First-principles data

r²SCAN predicts that NiAl5 (I4/mcm) (remark: metallic, and in good metals electrons carry most of the heat) has an electronic thermal conductivity from the Wiedemann–Franz law at room temperature of 52 W/mK, a ratio of bulk modulus to shear modulus of 1.75, a v_l of 7.28 km s⁻¹, a transverse elastic wave velocity v_t of 4.15 km s⁻¹, a mean sound velocity v_m of 4.61 km s⁻¹, a Debye characteristic temperature of 551 K and a theoretical minimum κ_L of 1.4 W/mK.